{"formula": "sodium neptunium vanadium chloride (NaNpVCl6)", "sg": "P-31c, trigonal", "xc": "r2SCAN+U", "width of the fully spin-polarized energy window below the VBM [eV]": 2.32, "fully spin-polarised energy range at the bottom of the conduction band [eV]": 0.73}
{"formula": "Rb2AgPu3O12", "sg": "R-3m", "xc": "r2SCAN+U", "width of the fully spin-polarized energy window below the VBM [eV]": 0.01, "fully spin-polarised energy range at the bottom of the conduction band [eV]": 0.04}
{"formula": "RaCrF6", "sg": "C2/m", "xc": "r2SCAN+U", "width of the fully spin-polarized energy window below the VBM [eV]": 1.27, "fully spin-polarised energy range at the bottom of the conduction band [eV]": 1.49}
{"formula": "cadmium iron plutonium oxide (Cd2FePuO6)", "sg": "R-3, rhombohedral", "xc": "r2SCAN+U", "width of the fully spin-polarized energy window below the VBM [eV]": 0.64, "fully spin-polarised energy range at the bottom of the conduction band [eV]": 0.59}
{"formula": "aluminum vanadium fluoride (AlVF6)", "sg": "R-3, rhombohedral", "xc": "r2SCAN+U", "width of the fully spin-polarized energy window below the VBM [eV]": 3.19, "fully spin-polarised energy range at the bottom of the conduction band [eV]": 1.30}
{"formula": "calcium gadolinium bismuth oxide (Ca2GdBiO6)", "sg": "R3, rhombohedral", "xc": "r2SCAN", "width of the fully spin-polarized energy window below the VBM [eV]": 0.22, "fully spin-polarised energy range at the bottom of the conduction band [eV]": 0.08}
{"formula": "thallium uranium selenide (Tl2U2Se5)", "sg": "Cmce, orthorhombic", "xc": "r2SCAN+rVV10", "width of the fully spin-polarized energy window below the VBM [eV]": 0.15, "fully spin-polarised energy range at the bottom of the conduction band [eV]": 0.77}
{"formula": "sodium lead vanadium fluoride (NaPbVF6)", "sg": "P-31c, trigonal", "xc": "r2SCAN+U", "width of the fully spin-polarized energy window below the VBM [eV]": 2.11, "fully spin-polarised energy range at the bottom of the conduction band [eV]": 1.20}